First-principles data

Q: What does r2SCAN give for O12Pt2Ru3Zn (space group Cmm2) (remark: the magnetic order is undecided)?
A: The site magnetic moment (max.) is 1.04 μB, the spontaneous magnetization is 0.12 T and the magnitude of the spin polarisation P at the Fermi energy is 8 %.

Task: estimate the HSE06 result for O7Si2Ti2 (space group C2/m).
Answer: site magnetic moment (max.) 0.71 μB, spontaneous magnetization 0.00 T and energy of the lowest non-ferromagnetic order relative to the ferromagnetic state -6 meV per magnetic atom

Task: estimate the r2SCAN result for Fe3Si5 (space group I4/mcm).
Answer: site magnetic moment (max.) 1.17 μB, spontaneous magnetization 0.00 T, magnitude of the spin polarisation P at the Fermi energy 0.00 % and energy of the lowest non-ferromagnetic order relative to the ferromagnetic state -12 meV per magnetic atom

Q: What does r²SCAN+U give for Fe2O5Zr (space group Cmcm)?
A: The site magnetic moment (max.) is 3.91 μB, the spontaneous magnetization is 0.00 T and the energy of the lowest non-ferromagnetic order relative to the ferromagnetic state is -97.6 meV per magnetic atom.